First-principles data

| Formula | Theory | Remark | Result | measured |
|---|---|---|---|---|
| scandium trialuminide on a cadmium telluride (001) substrate | r2SCAN with HSE06 band edges | this method failed its lab check | E_c − E_F at the interface 0.36 eV; E_F − E_v at the interface 0.89 eV | - |
| VN on GaN(10-10) | r2SCAN with HSE06 band edges | this method failed its lab check | E_c − E_F at the interface 0.97 eV; E_F − E_v at the interface 2.18 eV | - |
| ruthenium (0001)/titanium dioxide (101) (rutile type) | r2SCAN+rVV10 with HSE06 band edges | - | E_c − E_F at the interface 0.75 eV | Ru on TiO2: Schottky barrier for electrons 0.6 eV (in air, 400 A thick Ru film; falls to zero in hydrogen) |
| ML tungsten diselenide supported on tantalum nitride (100) | r2SCAN+rVV10 with HSE06 band edges | this method failed a lab check: a barrier's change between two contacts, against spectra | E_c − E_F at the interface 0.429 eV; E_F − E_v at the interface 1.32 eV | - |
| amorphous Zn0.9Ga0.1O0.76N0.19 on GaN | r2SCAN with hybrid band edges | a learned potential made the glass; this method failed a lab check: barrier for electrons | CBO (Zn0.9Ga0.1O0.76N0.19 minus GaN) -0.812 eV | - |